| compound | symmetry | case | functional | result |
|---|---|---|---|---|
| Ba2MgO3 | C2/c | at 300 K | r²SCAN | median MFP of heat-carrying phonons 26 nm; median speed of heat-carrying phonons 2.5 km s⁻¹; median relaxation time τ of the heat carriers 7.9 ps |
| hexagonal BiZrHfP | P-6m2, #187 | - | r²SCAN | DOS at EF with SOC 0.23 per eV per atom |
| monoclinic SnInAu2 | Pm, #6 | - | MACE-MPA-0 (machine-learned potential) | K0 62 GPa |
| triclinic WV2SiGe5 | P1, #1 | under uniaxial strain of -1.2% in the [010] direction | GGA-PBEsol | volume per atom 14.1 Å^3/atom |
| triclinic V2Li6O7 | P-1, #2 | - | r2SCAN+U | E_hull 22 meV atom⁻¹; density 3.17 g/cc |
| orthorhombic RuMo3Nb4(011) slab | Pmmm, #47 | terminated by half a layer of NbRu over NbMo | r²SCAN | mean E_surf 3.13 J/m^2; mean tensile surface stress averaged over in-plane directions 2.4 N/m |
| orthorhombic RuFeSr4O8 | Cmmm, #65 | - | r2SCAN+U | rigidity modulus 71.8 GPa; tensile modulus 182 GPa; Poisson's ratio 0.27; density 5.49 g/cc; inverse volume compressibility 131 GPa; universal anisotropy factor AU 0.04 |
| tetragonal Au2RhHf | P4/nmm, #129 | - | r²SCAN | shortest Hf–Rh distance 2.72 Å; shortest Rh–Au distance 2.82 Å; Au–Au nearest-neighbor distance 2.91 Å |